Calculated properties

AuGaS2 (space group Cc) / r2SCAN meta-GGA / spontaneous electric polarisation (P$_s$) 64.4 μC cm⁻² / upper bound on the polarization switching barrier 272 meV per atom / upper bound on the polar well depth -46.9 meV per atom / upper bound on the ideal switching field 120 MV/cm / energy of the nonpolar reference structure relative to the polar phase -46.9 meV per atom
Bi2ZnTiO6 (space group I4mm) / r2SCAN+U, at 0 K, by one route / spontaneous electric polarisation (P$_s$) 152.6 μC cm⁻²
Ca$_3$Ti$_2$O$_7$ (space group No. 44) / r2SCAN meta-GGA / spontaneous electric polarisation (P$_s$) 33.3 μC cm⁻² / upper bound on the polarization switching barrier 1.4 meV per atom / upper bound on the polar well depth 1.4 meV per atom / upper bound on the ideal switching field 0.9 MV/cm / energy of the nonpolar reference structure relative to the polar phase 1.4 meV per atom [experiment: Ca3Ti2O7 (Ruddlesden-Popper, Cmc21): spontaneous polarisation 8 μC/cm²]
WMo$_3$Se$_2$S$_6$ (space group No. 187) / r2SCAN+rVV10 / spontaneous electric polarisation (P$_s$) 0.0 μC cm⁻²